- Ni2GaAl4 (R-3m): DFT (r2SCAN) absolute value of eQV_zz/h at the gallium nucleus 64.2 MHz, max. NQR freq. (Ga) 32.1 MHz
- NbNi7As2 (niobium nickel arsenide) (I4/mmm): DFT (r2SCAN) absolute value of eQV_zz/h at the arsenic nucleus 21.0 MHz, max. NQR freq. (As) 10.5 MHz
- Sc2Mg2Au3 (R-3m): DFT (r2SCAN) absolute value of eQV_zz/h at the magnesium nucleus 4.53 MHz, max. NQR freq. (Mg) 1.36 MHz
- Ti2NbFe (P4/mmm): DFT (r2SCAN) absolute value of eQV_zz/h at the niobium nucleus 9.85 MHz, max. NQR freq. (Nb) 1.64 MHz, electric field gradient V_zz at Fe -0.16 ×10²¹ V/m², quadrupole asymmetry parameter for iron 0.00